{"compound": "Hf3V2O8", "space_group": "P2/m", "method": "r2SCAN", "cell volume (13 atoms) [Å³]": 152.9, "volume per atom [Å³]": 11.76}
{"compound": "Sb3Ga2PAs4", "space_group": "R3m", "method": "PBEsol", "remark": "doubtful: the cells may differ in a second way, such as a distortion that only some of them made, so their differences needn't come from the stated change", "unit cell volume (hexagonal axes) [Å³]": 709.9, "number of formula units Z": 3, "volume per atom [Å³]": 23.66}
{"compound": "Hf2TiN", "space_group": "Cmmm", "method": "OFR2", "conventional cell volume (8 atoms) [Å³]": 128.9}
{"compound": "CsLiSO3·2H2O", "space_group": "Cm", "method": "r2SCAN+rVV10", "volume of the conventional unit cell (24 atoms) [Å³]": 295.7}
{"compound": "BiSbTe3", "space_group": "R3m", "method": "LDA", "unit cell volume (hexagonal axes) [Å³]": 483.7, "number of formula units Z": 3}
{"compound": "LiDySe2", "space_group": "R-3m", "method": "r2SCAN", "unit cell volume (hexagonal axes, 12 atoms) [Å³]": 276.8, "volume per atom [Å³]": 23.07}
{"compound": "Mg3AuAl3Si2", "space_group": "P-62m", "method": "r2SCAN", "unit cell volume (Z = 1) [Å³]": 157.7}
{"compound": "RuNiAl2", "space_group": "P4/mmm", "method": "r2SCAN", "unit cell volume [Å³]": 50.33, "number of formula units Z": 1}
{"compound": "Rb2Li2US4", "space_group": "C2/m", "method": "r2SCAN+rVV10", "cell volume [Å³]": 438.1, "number of atoms in the cell": 18}
{"compound": "Sc2Ti3O9", "space_group": "C2/c", "method": "r2SCAN", "volume of the conventional unit cell (56 atoms) [Å³]": 611.0}
{"compound": "LiFeI4", "space_group": "P-42c", "method": "r2SCAN+U", "conventional cell volume (Z = 2) [Å³]": 490.6, "volume per atom [Å³]": 40.88}
{"compound": "LaAlBr", "space_group": "R-3m", "method": "r2SCAN+rVV10", "unit cell volume (hexagonal axes, 18 atoms) [Å³]": 544.5}
{"compound": "Zr5PtZn4", "space_group": "P4/mmm", "method": "r2SCAN", "conventional cell volume [Å³]": 184.1, "number of formula units Z": 1}
{"compound": "Ir3CuAl4", "space_group": "P4/mmm", "method": "PBEsol", "volume of the unit cell [Å³]": 105.8, "number of formula units Z": 1, "volume per atom [Å³]": 13.23}
{"compound": "Nb2FeIr5", "space_group": "Amm2", "method": "r2SCAN", "unit cell volume [Å³]": 234.4, "number of atoms in the cell": 16, "volume per atom [Å³]": 14.65}
{"compound": "V2Mn", "space_group": "P-3m1", "method": "PBEsol", "unit cell volume (Z = 2) [Å³]": 71.11}
{"compound": "MgGeS2", "space_group": "R-3m", "method": "r2SCAN", "volume of the unit cell (hexagonal axes) [Å³]": 227.3, "number of atoms in the cell": 12, "volume per atom [Å³]": 18.95}
{"compound": "GeSiCSn", "space_group": "Pmm2", "method": "PBE", "unit-cell volume (4 atoms) [Å³]": 73.83}
{"compound": "VCr5Sn2", "space_group": "P-4m2", "method": "MACE-MPA-0 (machine-learned potential)", "cell volume V (Z = 1) [Å³]": 112.6}
{"compound": "CaYRh2", "space_group": "Fm-3m", "method": "PBEsol", "unit-cell volume (16 atoms) [Å³]": 304.5, "volume per atom [Å³]": 19.03}
{"compound": "Sr2AuP", "space_group": "R3m", "method": "r2SCAN", "unit cell volume (hexagonal axes, 12 atoms) [Å³]": 383.1}
{"compound": "Li4Fe2WTeO12", "space_group": "P1", "method": "r2SCAN+U", "unit cell volume [Å³]": 194.8, "number of atoms in the cell": 20}
{"compound": "L12 Ag3Au", "method": "BLYP", "cell volume V (Z = 1) [Å³]": 76.58}
{"compound": "SrCo2Al9", "space_group": "P6/mmm", "method": "r2SCAN", "unit cell volume (12 atoms) [Å³]": 208.1, "volume per atom [Å³]": 17.34}
{"compound": "Hf2ZrAlC4", "space_group": "Pmmm", "method": "PET-OMAD-S (machine-learned potential)", "conventional cell volume (Z = 1) [Å³]": 95.02}
{"compound": "Be3ZnO4", "space_group": "Amm2", "method": "PBEsol", "unit-cell volume [Å³]": 134.3, "number of atoms in the cell": 16}
{"compound": "Ba3BPO3", "space_group": "P6_3/mmc", "method": "PBEsol", "volume of the unit cell [Å³]": 346.1, "number of formula units Z": 2, "volume per atom [Å³]": 21.63}
{"compound": "WNbMo4", "space_group": "P-3m1", "method": "HSE06", "conventional cell volume [Å³]": 95.00, "number of formula units Z": 1, "volume per atom [Å³]": 15.83}
{"compound": "Si3(NH3)NH4Br7", "space_group": "P1", "method": "r2SCAN+D4", "volume of the conventional unit cell (19 atoms) [Å³]": 434.0}
{"compound": "ZrTiNbN3", "space_group": "I4mm", "method": "PBEsol", "remark": "doubtful: it relaxed to a cell whose proportions differ from the given one's by over 8%", "unit cell volume [Å³]": 127.4, "number of atoms in the cell": 12}
{"compound": "La3AgNiO6", "space_group": "R-3c", "method": "r2SCAN", "unit-cell volume (hexagonal axes) [Å³]": 912.8, "number of formula units Z": 6, "volume per atom [Å³]": 13.83}
{"compound": "Pb4SnSe2Te3", "space_group": "R3m", "method": "GFN1-xTB (tight binding)", "cell volume (hexagonal axes) [Å³]": 823.7, "number of formula units Z": 3}